Calculated properties

With GGA-PBEsol, we obtain for AlN₂Y (#156) a cell volume of 168.3 Å³ and a number of formula units Z of 3. Calculations on Nb₃W₄ (#139) with r²SCAN+SOC yield a cell volume (Z = 2) of 233.7 Å³.